Simulation summary

| Compound | Symmetry | Theory | Result |
|---|---|---|---|
| IrFe4MnSi2 | P-4m2 | r2SCAN | μ_Mn 2.65 Bohr magnetons; μ_Ir 0.14 Bohr magnetons; μ_Si -0.08 Bohr magnetons |
| Tl2Y2PaSe6 | C2/m | r²SCAN+rVV10 | μ_Pa 0.96 Bohr magnetons |
| MoRa2F8 | C2/m | r²SCAN+U | μ_Mo 1.08 Bohr magnetons |
| IrMn2Cr | P4/mmm | r2SCAN | μ_Cr -3.15 Bohr magnetons; μ_Mn 3.69 Bohr magnetons; μ_Ir 0.49 Bohr magnetons |
| IrFe6Ge | R-3m | r2SCAN | μ_Ir 0.97 Bohr magnetons; μ_Ge -0.07 Bohr magnetons |
| InMgBa | Imm2 | r2SCAN | μ_Mg 0.05 Bohr magnetons |
| InFe2La2 | P4/mbm | r2SCAN | μ_La -0.24 Bohr magnetons; μ_Fe 2.57 Bohr magnetons; μ_In -0.07 Bohr magnetons |
| HgNa2F6 | Pnnm | r2SCAN | μ_Hg 0.58 Bohr magnetons |
| PuMn2Li3S6 | C2/m | r2SCAN | μ_Mn 4.04 Bohr magnetons; μ_Pu 4.21 Bohr magnetons |
| Pt6CoW | C2/m | r2SCAN | μ_W -0.08 Bohr magnetons; μ_Co 2.26 Bohr magnetons |
| Pu2GaKCl8 | P2/m | r²SCAN+rVV10 | μ_Pu 4.79 Bohr magnetons |
| ZnPdEu2 | Pmc21 | r2SCAN | μ_Pd -0.06 Bohr magnetons |
| Co7Ti2 | Fmmm | r2SCAN | μ_Ti -0.63 Bohr magnetons |
| ScCo3B | Pm-3m | r2SCAN | μ_Sc -0.05 Bohr magnetons |
| MoURbO6 | Imma | r²SCAN+U | μ_U 0.13 Bohr magnetons; μ_Mo 0.51 Bohr magnetons |
| CaEuTe2 | R-3m | r²SCAN+rVV10 | μ_Eu 6.90 Bohr magnetons; μ_Te -0.03 Bohr magnetons |
| Co3Ta2Si | P63/mmc | r2SCAN | μ_Ta 0.05 Bohr magnetons; μ_Co 0.08 Bohr magnetons |
| AlGa2Ca8 | C2/m | r2SCAN | μ_Al -0.10 Bohr magnetons |
| NaCeAu2P2 | P-3m1 | r2SCAN | μ_Ce 1.00 Bohr magnetons |
| VBiSbO6 | C2/c | r²SCAN+U | μ_V 0.81 Bohr magnetons |